We ran PW91 on CdMg4S5 in R3m, #160 and found that its volume of the conventional unit cell (hexagonal axes) is 721.1 Å³, its number of formula units Z is 3 and its volume per atom is 24.04 Å³.
We ran SG4 on Ti3ZnC in Pm-3m, #221 and found that its volume of the conventional unit cell is 70.15 Å³ and its number of formula units Z is 1.
When Au3GeSb in P-1, #2 is calculated with r2SCAN (remark: doubtful), the volume of the conventional unit cell is 216.4 Å³ and the number of formula units Z is 2.
When Co2MnGe in Pmn21, #31 is calculated with r2SCAN, the volume of the conventional unit cell (Z = 2) is 98.64 Å³ and the volume per atom is 12.33 Å³.
We ran r2SCAN on anatase HfO2 in I41/amd and found that its volume of the conventional unit cell is 165.8 Å³ and its number of atoms in the cell is 12.
We ran r2SCAN on CsPrMgCd2S5 in P3m1, #156 and found that its volume of the conventional unit cell is 275.1 Å³ and its number of formula units Z is 1.
When Cd3Zn2Se2Te3 in Imm2, #44 is calculated with PET-OMAD-S (machine-learned potential), the volume of the conventional unit cell is 582.6 Å³, the number of atoms in the cell is 20 and the volume per atom is 29.13 Å³.
We ran r2SCAN on Ba4Ag in P4/nbm and found that its volume of the conventional unit cell is 541.1 Å³, its number of formula units Z is 2 and its volume per atom is 54.11 Å³.
When Mg4ZnSe5 in I4/m, #87 is calculated with PBEsol, the volume of the conventional unit cell is 397.4 Å³ and the number of formula units Z is 2.
When RhCu3 in Cmme, #67 is calculated with PBE, the volume of the conventional unit cell is 205.2 Å³ and the number of atoms in the cell is 16.
When LiV2Te3 in P6322 is calculated with r2SCAN+rVV10, the volume of the conventional unit cell is 270.1 Å³ and the number of formula units Z is 2.
When Sr2STe in R-3m is calculated with PET-OMAD-S (machine-learned potential), the volume of the conventional unit cell (hexagonal axes) is 371.8 Å³, the number of formula units Z is 3 and the volume per atom is 30.99 Å³.